Computed values

1. La5Rh3In2 (I213, cubic): r2SCAN meta-GGA unscreened plasma energy of free electrons 1.73 eV, lowest plasmon 11.07 eV, sunlight absorbed by an opaque piece 47 %, daylight through a 10 nm film 24 %, mean interband ε2 from 800 to 2500 nm 34
2. LaMg2Ag2Sn2 (R-3m, rhombohedral): r2SCAN meta-GGA unscreened plasma energy of free electrons 4.01 eV, least unscreened plasma energy over polarisations 3.95 eV, lowest plasmon 11.98 eV, sunlight absorbed by an opaque piece 49 %, daylight through a 10 nm film 22 %, width of hyperbolic range 0.00 eV
3. SrLaGa4 (P6/mmm, hexagonal): r2SCAN meta-GGA unscreened plasma energy of free electrons 2.84 eV, least unscreened plasma energy over polarisations 1.44 eV, lowest plasmon 12.58 eV, sunlight absorbed by an opaque piece 52 %, daylight through a 10 nm film 32 %, width of hyperbolic range 0.00 eV
4. ScMn2Ni9 (P4/mmm): r2SCAN meta-GGA unscreened plasma energy of free electrons 4.05 eV, least unscreened plasma energy over polarisations 3.57 eV, lowest plasmon 11.68 eV, sunlight absorbed by an opaque piece 39 %, daylight through a 10 nm film 14 %, width of hyperbolic range 0.00 eV